First-principles data

## Sb5P6O24 in P1
DFT (r2SCAN) results
energy above hull: 65 meV/atom
cohesive energy: 4.84 eV/atom
density: 3.80 g/cm³
formation energy with spin-orbit coupling: -1.946 eV/atom

## NpTlCl6 in P-31c
r²SCAN+U results
energy above hull: 77 meV/atom
density: 4.13 g/cm³

## RhNiY2O6 in C2/m
r²SCAN+U results
energy above hull: 89 meV/atom
density: 6.32 g/cm³

## Fr2CdSn in Cmcm
DFT (r2SCAN) results
energy above hull: 0.0 meV/atom
density: 5.75 g/cm³
formation energy with spin-orbit coupling: -0.255 eV/atom

## Zr3Gd4O12 in P1
DFT (r2SCAN) results
energy above hull: 10 meV/atom
cohesive energy: 7.30 eV/atom
density: 7.10 g/cm³

## C15H13N3O5 in P-1
r²SCAN+rVV10 results
energy above hull: 324 meV/atom
cohesive energy: 5.04 eV/atom
density: 1.61 g/cm³

## LaAgTeSe in P21/c
r²SCAN+rVV10 results
energy above hull: 0.0 meV/atom
cohesive energy: 4.57 eV/atom
density: 7.09 g/cm³
formation energy with spin-orbit coupling: -1.414 eV/atom

## C16H12Cl2N4Zn in P-1
r²SCAN+rVV10 results
energy above hull: 232 meV/atom
cohesive energy: 5.09 eV/atom
density: 1.73 g/cm³

## NbTl2SCl5 in I4mm
r²SCAN+rVV10 results
energy above hull: 0.0 meV/atom
cohesive energy: 3.73 eV/atom
density: 5.02 g/cm³
formation energy with spin-orbit coupling: -1.338 eV/atom

## Be2KRb3F8 in P-3m1
DFT (r2SCAN) results
energy above hull: 29 meV/atom
cohesive energy: 4.55 eV/atom
density: 3.33 g/cm³

## HgRb2I2Cl2 in P21/m
r²SCAN+rVV10 results
energy above hull: 0.0 meV/atom
cohesive energy: 2.58 eV/atom
density: 4.56 g/cm³
formation energy with spin-orbit coupling: -1.446 eV/atom

## TlNiAsO4 in R-3
r²SCAN+U results
energy above hull: 0.0 meV/atom
density: 6.15 g/cm³
formation energy with spin-orbit coupling: -1.344 eV/atom

## PuAuBaS3 in Cmcm
DFT (r2SCAN) results
energy above hull: 40 meV/atom
cohesive energy: 4.67 eV/atom
density: 7.48 g/cm³
formation energy with spin-orbit coupling: -1.727 eV/atom

## strontium nitride fluoride in Fd-3m
DFT (r2SCAN) results
energy above hull: 0.0 meV/atom
cohesive energy: 4.38 eV/atom
density: 4.59 g/cm³

## PtPdS4 in C2/m
r²SCAN+rVV10 results
energy above hull: 58 meV/atom
cohesive energy: 4.15 eV/atom
density: 6.04 g/cm³
formation energy with spin-orbit coupling: -0.337 eV/atom

## CaSr4H10 in R-3m
DFT (r2SCAN) results
energy above hull: 36 meV/atom
cohesive energy: 2.80 eV/atom
density: 2.77 g/cm³